DFT results

According to r2SCAN+U, MgCrP2O7 (P-1, no. 2) has a net magnetic moment of 4.00 μB per formula unit.
According to r2SCAN+rVV10, Ga4Sb3P (P-43m) has a magnetic moment of 0.00 μB per formula unit.
According to DFT (r2SCAN), BaLa2Mn3N6 (C2) has a total magnetic moment of 1.00 μB/formula unit.
According to DFT-PBEsol, ordered ReO3-type FeZrF6 (remark: other calculations of this phase find no net moment) has a net moment of 4.0 μB/formula unit.
According to DFT (r2SCAN), SrNi3 (R-3m, no. 166) (remark: the magnetic order is undecided) has a total spin moment of 1.07 μB/formula unit.
According to optB88-vdW, BaFe2Se3 (Pnma, no. 62) (remark: in its own antiferromagnetic order) has a magnetic moment of 0.00 μB per formula unit.
At the DFT (LDA) level, Heusler TiCo2Sn (Fm-3m, no. 225) shows a net moment of 1.47 μB/formula unit.
According to DFT-PBEsol, K2Li2Cu3Ge2C6 (P-3m1) has a magnetic moment per formula unit of 0.00 μB.
According to DFT-PBE, Ca3Al4Si2 (P-3m1) has a magnetic moment of 0.00 μB/formula unit.
According to DFT (r2SCAN), KSr3Ta4O12 (P-6m2) (remark: the magnetic order is undecided) has a magnetic moment per formula unit of 0.94 μB.
According to DFT (r2SCAN), Sc39N34 (P-3m1, no. 164) has a magnetic moment of 0.00 μB/formula unit.
According to r2SCAN+U, LiCoMnO4 (P4122, no. 91) (remark: the magnetic order is undecided) has a magnetic moment of 3.00 μB/formula unit.
At the DFT (r2SCAN) level, BaCu3O4 (Cmmm, no. 65) (remark: the magnetic order is undecided) shows a total magnetic moment of 1.00 μB per formula unit.
At the DFT (r2SCAN) level, K2NaInSb2 (Ibam, no. 72) shows a net magnetic moment of 0.00 μB per formula unit.
At the r2SCAN+rVV10 level, CsGaSe3 (P21/c) shows a net moment of 0.00 μB/formula unit.
According to hybrid DFT (HSE06), LaMn2Ga2 (I4/mmm) (remark: not the ground state) has a magnetic moment per formula unit of 8.58 μB.